Within SevenNet-0 (machine-learned potential), monoclinic Au₂LaPt (C2/c) is found to have a unit cell volume of 351.4 Å³ and a number of atoms in the cell of 16.

Within r²SCAN+rVV10, orthorhombic Cu₂RhZr (Pmmn) is found to have a cell volume (8 atoms) of 114.9 Å³.